1. FeAsP (space group Pmn21): DFT (r2SCAN) calculated smallest valence-to-conduction band separation at the same k-point 0.76 eV
2. NaV5Se8 (space group Cm): hybrid DFT (HSE06) calculated smallest valence-to-conduction band separation at the same k-point 0.95 eV
3. NaGdTaNbO7 (space group Imma): hybrid DFT (HSE06) calculated smallest valence-to-conduction band separation at the same k-point 2.81 eV
4. B3 beryllium telluride, structure from r2SCAN relaxation: QSGW with the vertex calculated smallest valence-to-conduction band separation at the same k-point 5.11 eV [experimental value: smallest direct gap = 4.2 eV]